formula, symmetry, case, method, static ε_r, expt.
As3B4GaPSb, "P1, triclinic", -1.6% axial strain in the [100] direction, PBEsol, 12, -
As4BeCdSn2, "I-42m, tetragonal", -, r2SCAN and r2SCAN+rVV10, 16, -
Ag2AlGaS4, "I-4, tetragonal", -, r2SCAN, 8, -
AsLiO4Zn, "I-4, tetragonal", -, PBEsol, 6, -
DyFMoO4, "P21/c, monoclinic", -, r2SCAN, 10, -
AgCN (silver cyanide), "R3m, rhombohedral", -, r2SCAN and r2SCAN+rVV10, 6, "static permittivity 5.6 (293 K, at 10 kHz)"
CaV2O6 (calcium metavanadate), "C2/m, monoclinic", -, PBEsol, 11, "static permittivity 10.2 (ceramic, microwave frequency)"
Al2Ca5O14Si3, "C2/c, monoclinic", -, r2SCAN, 15, -
BeGeN2, I-42d, -, PBEsol, 10, -
CaS2O7 (calcium pyrosulfate), "P-1, triclinic", -, r2SCAN, 4, -
B4C (boron carbide), "Cm, monoclinic", -, r2SCAN, 8, "B4C (rhombohedral, R-3m): static permittivity 10"
Li2NbO3, "C2/m, monoclinic", -, r2SCAN, 21, -